Calculated properties

Task: estimate the r²SCAN result for Pd9Si2 (space group Pnma) (remark: +0.57 eV on another face).
Answer: O adsorption energy (r2SCAN) 0.16 eV

Task: estimate the r²SCAN result for Fe<sub>4</sub>Co<sub>3</sub>(11-20) (space group No. 166).
Answer: O adsorption energy (r2SCAN) -0.96 eV, N adsorption energy (r2SCAN) -0.67 eV and difference in adsorption energies (N minus O) at the r²SCAN level 0.295 eV